{"compound": "rock salt caesium iodide", "method": "PET-MAD-S 1.6+D3(BJ) (machine-learned potential)", "cell volume (Z = 4) [Å³]": 454.0}
{"compound": "HgAu₃", "space_group": "Pm-3m, No. 221", "method": "PBEsol", "cell volume (Z = 1) [Å³]": 71.16}
{"compound": "VCuGe2", "space_group": "P4/nmm", "method": "r²SCAN", "cell volume (Z = 2) [Å³]": 111.3}
{"compound": "CrGe₂O₆", "space_group": "Fdd2, No. 43", "method": "r²SCAN", "cell volume [Å³]": 1346, "number of formula units Z": 16}
{"compound": "TaWSe", "space_group": "P4/nmm", "method": "optB86b-vdW", "cell volume (Z = 2) [Å³]": 110.3}
{"compound": "Sn2SeTe3", "space_group": "P3m1", "method": "rVV10", "cell volume (6 atoms) [Å³]": 194.0}
{"compound": "Cd₃MgB₄O₁₀", "space_group": "P1, No. 1", "method": "r2SCANh", "cell volume [Å³]": 191.7, "number of atoms in the cell": 18}
{"compound": "Cd4ZnS4Te", "space_group": "I-4m2", "method": "Stillinger-Weber (force field)", "cell volume [Å³]": 505.8, "number of atoms in the cell": 20}